We ran PBEsol on rhombohedral MgSnSbBi in No. 160 and found that its frequency of the lowest Γ-point optical mode (negative values denote imaginary frequencies) is 23.91 1/cm.
We ran PET-OMat-S (machine-learned potential) on cubic CaMnCr4Se8 in No. 216 (-0.5% strain applied along the [111] axis) and found that its frequency of the lowest Γ-point optical mode (negative values denote imaginary frequencies) is 74.35 1/cm.
When orthorhombic FeRu3Ga12 in No. 38 (+3.6% (001) biaxial strain) is calculated with r²SCAN, the frequency of the lowest Γ-point optical mode (negative values denote imaginary frequencies) is 61.96 1/cm.
We ran MACE-MPA-0 (machine-learned potential) on tetragonal MgHg4STe4 in No. 119 (+1.5% (001) biaxial strain) and found that its frequency of the lowest Γ-point optical mode (negative values denote imaginary frequencies) is 21.14 1/cm.
When rhombohedral In2SbAlAs4 in No. 160 is calculated with PET-OMAD-S (machine-learned potential), the frequency of the lowest Γ-point optical mode (negative values denote imaginary frequencies) is 33.40 1/cm.
We ran PET-OMAD-S (machine-learned potential) on orthorhombic HgZnSe2 in No. 31 and found that its frequency of the lowest Γ-point optical mode (negative values denote imaginary frequencies) is 20.32 1/cm, its mean phonon thermal conductivity κph at a temperature of 300 K is 1.161 W/(m·K) and its average lattice thermal conductivity of the isotopically pure crystal at 300 K is 1.169 W/(m·K).
We ran r²SCAN on CaGaPO in P3m1 and found that its frequency of the lowest Γ-point optical mode (negative values denote imaginary frequencies) is 126.6 1/cm, its mean phonon thermal conductivity κph at a temperature of 300 K is 12.91 W/(m·K), its lattice contribution to the thermal conductivity normal to the c axis at 300 K is 13.94 W/(m·K), its lattice thermal conductivity κL along c at 300 K is 10.87 W/(m·K) and its average lattice thermal conductivity of the isotopically pure crystal at 300 K is 13.15 W/(m·K).
We ran rVV10 on monoclinic Zr3TiP2Te4 in No. 6 and found that its frequency of the lowest Γ-point optical mode (negative values denote imaginary frequencies) is 68.99 1/cm.
When rhombohedral Ga2Al2PAs3 in No. 160 (at the lattice parameters of In2Al2PAs3) is calculated with r²SCAN, the frequency of the lowest Γ-point optical mode (negative values denote imaginary frequencies) is 60.16 1/cm.
When trigonal Ba3SrTaNbSe9 in No. 156 is calculated with PBEsol, the frequency of the lowest Γ-point optical mode (negative values denote imaginary frequencies) is -93.43 1/cm.
We ran r²SCAN+D3(BJ)-ATM on trigonal silver fulminate (AgNCO) in R-3 and found that its frequency of the lowest Γ-point optical mode (negative values denote imaginary frequencies) is 22.22 1/cm, its average high-frequency dielectric constant is 3.588, its direction-averaged n(0) is 1.894 and its Δn (ne − no) is 0.370.
When monoclinic BaTeF6 in No. 12 (at the lattice parameters of SrTeF6) is calculated with PBEsol, the frequency of the lowest Γ-point optical mode (negative values denote imaginary frequencies) is -50.57 1/cm and the direction-averaged n(0) is 1.503.
When rhombohedral P4Te3 in No. 166 is calculated with PET-OMAD-S (machine-learned potential), the frequency of the lowest Γ-point optical mode (negative values denote imaginary frequencies) is 72.78 1/cm.
We ran SevenNet-0 (machine-learned potential) on Pb3MgSe2Te2 in R3m (+2% biaxial strain in the (10-10) plane) and found that its frequency of the lowest Γ-point optical mode (negative values denote imaginary frequencies) is 29.23 1/cm.